First-principles data

[PET-MAD-S 1.6 (machine-learned potential)] rhombohedral InBP2 [R3m, no. 160]: unit-cell volume (hexagonal axes) = 217.9 Å³, number of formula units Z = 3
[GGA-PBEsol] orthorhombic TaWB [Ima2, no. 46]: unit-cell volume (Z = 4) = 152.5 Å³
[r²SCAN] Ba3Tm2O6 [I4/mmm]: unit-cell volume (22 atoms) = 398.9 Å³
[HSE] monoclinic In2Ga2N3Sb [Pm, no. 6]: unit-cell volume (8 atoms) = 135.7 Å³, volume per atom = 16.97 Å³
[GGA-PBEsol] SrAu2Zn3 [P6/mmm]: unit-cell volume = 113.7 Å³, number of atoms in the cell = 6, volume per atom = 18.95 Å³
[GGA-PBE] trigonal ordered In0.5Ga0.5As [P3m1, no. 156]: unit-cell volume (4 atoms) = 106.8 Å³, volume per atom = 26.69 Å³
[BLYP] tetragonal CaGaAlS4 [P4/nbm, no. 125]: unit-cell volume = 336.2 Å³, number of atoms in the cell = 14, volume per atom = 24.01 Å³
[GGA-PBEsol] monoclinic Sn2HfGeN4 [Cm, no. 8]: unit-cell volume = 242.7 Å³, number of formula units Z = 2
[r²SCAN] CdCl2-type nickel chloride [R-3m, no. 166]: unit-cell volume (hexagonal axes) = 189.5 Å³, number of atoms in the cell = 9
[HSE] tetragonal BaNi2Sn2O7 [I4/mmm, no. 139] (remark: not the ground state): unit-cell volume = 291.9 Å³, number of atoms in the cell = 24, volume per atom = 12.16 Å³
[GGA-PBEsol] GaNi2Cu [Fm-3m]: unit-cell volume (Z = 4) = 181.4 Å³
[optB86b-vdW] ilmenite NaBiO3 [R-3]: unit-cell volume (hexagonal axes) = 437.7 Å³, number of atoms in the cell = 30
[r²SCAN] SrYSn4 [I-4m2]: unit-cell volume = 367.5 Å³, number of atoms in the cell = 12
[GGA-PBE] Pd [Fm-3m]: unit-cell volume = 61.21 Å³, number of atoms in the cell = 4
[r²SCAN+rVV10] rhombohedral Cs3Sm3NpS8 [R-3m, no. 166]: unit-cell volume (hexagonal axes) = 1421 Å³, number of formula units Z = 3
[SCAN] tetragonal SrMg2InZn [I4mm, no. 107]: unit-cell volume = 256.5 Å³, number of formula units Z = 2
[HSE06+D3] triclinic C10H34N4Li2O22P4 [P-1, no. 2]: unit-cell volume = 638.6 Å³, number of formula units Z = 1
[r²SCAN] Ni3Ir [Pm-3m]: unit-cell volume = 46.60 Å³, number of atoms in the cell = 4
[r²SCAN+D3(BJ)] monoclinic InGa5TeSeS4 [Cm, no. 8]: unit-cell volume (Z = 2) = 587.9 Å³
[r²SCAN] MgTi2NH [P3m1]: unit-cell volume = 59.50 Å³, number of atoms in the cell = 5
[r²SCAN] orthorhombic lanthanum sulfide (La2S3) [Pnma, no. 62]: unit-cell volume = 505.4 Å³, number of formula units Z = 4, volume per atom = 25.27 Å³
[GGA-PBEsol] rhombohedral MgCdZn5O7 [R3m, no. 160]: unit-cell volume (hexagonal axes) = 517.8 Å³, number of atoms in the cell = 42, volume per atom = 12.33 Å³
[r²SCAN] orthorhombic NbNi3Pd2 [Cmmm, no. 65]: unit-cell volume (Z = 2) = 156.6 Å³
[GGA-PBE] hexagonal boron arsenide (BAs) [P63/mmc, no. 194]: unit-cell volume = 50.26 Å³, number of formula units Z = 2